r2SCAN+rVV10 gives Rb4Ag2H3I4F5 (space group P1, No. 1) a volume of the unit cell (18 atoms) of 439.2 Å³ and a volume per atom of 24.40 Å³.
PBEsol gives SrWS4 (space group I41/a, No. 88) a volume of the unit cell of 608.5 Å³ and a number of atoms in the cell of 24.
r²SCAN predicts that YFeGe2 (space group Cmcm) has a volume of the unit cell of 292.2 Å³ and a number of atoms in the cell of 16.
r²SCAN predicts that TiWB3 (space group Cmcm, No. 63) has a volume of the unit cell of 184.4 Å³, a number of formula units Z of 4 and a volume per atom of 9.220 Å³.
LDA predicts that Sr2TiHfO6 (space group P4mm) has a volume of the unit cell of 125.4 Å³, a number of formula units Z of 1 and a volume per atom of 12.54 Å³.
r²SCAN gives C11b Ti2Pd a volume of the unit cell (6 atoms) of 95.58 Å³.
r2SCAN+SOC predicts that Ta2W3Mo2 (space group R-3m) has a volume of the unit cell (hexagonal axes) of 342.3 Å³, a number of formula units Z of 3 and a volume per atom of 16.30 Å³.
PW91 gives Cs2S3 (space group Cmc21, No. 36) a volume of the unit cell (20 atoms) of 717.5 Å³.
PET-OMat-S (machine-learned potential) predicts that GaAlO3 (space group R-3c) has a volume of the unit cell (hexagonal axes) of 285.6 Å³ and a number of formula units Z of 6.
SevenNet-l3i5 (machine-learned potential) predicts that SrAl2HfO6 (space group I-42m) has a volume of the unit cell of 205.9 Å³ and a number of atoms in the cell of 20.
HSE06 gives HgAs2S4 (space group C2/m) a volume of the unit cell of 682.6 Å³, a number of formula units Z of 4 and a volume per atom of 24.38 Å³.
LDA gives diamond-cubic Ge (space group Fd-3m) a volume of the unit cell of 177.4 Å³ and a number of atoms in the cell of 8.
MS-PBEl predicts that Ti4GeSi7 (space group P4mm, No. 99) has a volume of the unit cell of 173.6 Å³ and a number of formula units Z of 1.
HSE06 predicts that MgZn7Si4 (space group P-43m, No. 215) has a volume of the unit cell (12 atoms) of 211.6 Å³.
PET-OMat-S (machine-learned potential) gives TaCo8 (space group I4/mmm, No. 139) a volume of the unit cell of 207.0 Å³, a number of atoms in the cell of 18 and a volume per atom of 11.50 Å³.
PBE+U predicts that RbLi2CrO3 (space group Cmcm, No. 63) has a volume of the unit cell (28 atoms) of 372.7 Å³ and a volume per atom of 13.31 Å³.